formula & space group & case & functional & remark & result \\
\hline
IrSiTe & P2$_{1}$/c & without spin polarization & r2SCAN+rVV10 & - & calculated density 10.00 g/cc; cohesive energy per atom 5.52 eV/atom \\
glassy Hf-Al-Ti-Sr-O (cation ratio Hf:Al:Ti:Sr = 55:17:15:13) & - & - & r2SCAN+rVV10 & a learned potential made the glass & mass density (ρ) 7.155 g/cc; Young modulus 128.120 GPa; average cation CN 6.159; mean nearest-neighbour bond distance 2.134 Å; energy of formation -3.564 eV/atom \\
TaRhCoZn & F-43m & +2.4% biaxial strain in the (110) plane & GGA-PBEsol & - & calculated density 12.29 g/cc; average nearest-neighbor distance ⟨d$_{NN}$⟩ 2.565 Å; minimum first-shell distance around Rh 2.583 Å; longest Rh bond length in the first coordination shell 2.652 Å; ε$_{zz}$ (z normal to the (110) plane) -2.716 % \\
Na5Mg6Zn4Al5S20 & Cm & - & r²SCAN & - & calculated density 2.69 g/cc; ΔE vs. competing phases 106 meV per atom; cohesive energy per atom 3.77 eV/atom \\
melt-quenched amorphous iron-boron-phosphorus (71 at.% Fe, 21 at.% B and 8 at.% P) & - & - & r²SCAN & a learned potential made the glass & mass density (ρ) 7.058 g/cc; CN_avg 11.935; mean nearest-neighbour bond distance 2.457 Å; energy of formation -0.053 eV/atom \\
glassy arsenic-tellurium-selenium (13 at.% As, 39 at.% Te and 48 at.% Se) & - & - & r2SCAN+rVV10 & a learned potential made the glass & mass density (ρ) 5.03 g/cc \\
KYMo$_{3}$O$_{8}$ & R$\bar{3}$m & - & r2SCAN+rVV10 & - & calculated density 5.24 g/cc; cohesive energy per atom 6.03 eV/atom \\
CaTiRhAgBi3 & P21/m & - & r²SCAN & - & calculated density 8.68 g/cc; ΔE vs. competing phases 66 meV per atom; cohesive energy per atom 3.60 eV/atom; N(E$_{F}$) 0.41 per eV per atom \\
Ta$_{3}$V$_{3}$CN$_{2}$ & P3m1 & - & r²SCAN & - & calculated density 11.22 g/cc; average nearest-neighbor distance ⟨d$_{NN}$⟩ 2.073 Å; a-axis lattice constant 3.000 Å; unit-cell edge length c 13.97 Å; mean V-site bond distance (CN = 3) 2.030 Å \\
Y$_{6}$MnGa$_{2}$ & P$\bar{6}$2m & - & r²SCAN & - & calculated density 4.99 g/cc \\
glassy arsenic-tellurium (39 at.% As and 61 at.% Te) & - & - & r2SCAN+rVV10 & a learned potential made the glass & mass density (ρ) 5.435 g/cc; CN_avg 2.50; mean nearest-neighbour bond distance 2.673 Å; energy of formation 0.118 eV/atom \\
melt-quenched amorphous W$_{7}$Si$_{3}$ & - & - & r²SCAN & a learned potential made the glass & mass density (ρ) 15.0 g/cc \\